Simulation summary

We ran HSE06 on yttrium disilicide (YSi2) in P6/mmm, hexagonal and found that its density of states N(E) averaged over approximately EF ± 0.2 eV is 0.510 states/eV per atom and its mean Fermi speed is 8.423 10⁵ m/s.
We ran r²SCAN on W2RuCu in Cmmm, orthorhombic and found that its density of states N(E) averaged over approximately EF ± 0.2 eV is 0.548 states/eV per atom, its unscreened plasma energy averaged over polarisation directions is 5.896 eV and its ρ × λ (directional average) is 9.237 10⁻¹⁶ Ω m².